At the DFT-r2SCAN level, CaMg3Si4O12 (#5) (evaluated at temperature T = 300 K) shows a median vg (heat carriers, lowest-κ direction) of 3.0 km/s and a median τph (heat carriers, lowest-κ direction) of 6.4 ps.

According to vdW-DF3-opt1, Ca2ZrSiO6 (P4/mmm) (1 + 1 superlattice) has an atomic volume of 11.7 A^3/atom.